Computed values

Within r²SCAN+rVV10, a random substitutional alloy of CuAl(Te0.625S0.375)2 in I-42d is found to have a ⟨dNN(Cu–Te)⟩ of 2.57 angstrom, a ⟨dNN(Cu–S)⟩ of 2.34 angstrom, a ⟨dNN(Al–Te)⟩ of 2.60 angstrom and a ⟨dNN(Al–S)⟩ of 2.31 angstrom.

Within DFT (r2SCAN), a random substitutional alloy of Sr4Ir0.25Rh0.75O6 in R-3c is found to have a ⟨dNN(Ir–O)⟩ of 2.00 angstrom and a ⟨dNN(Rh–O)⟩ of 2.07 angstrom.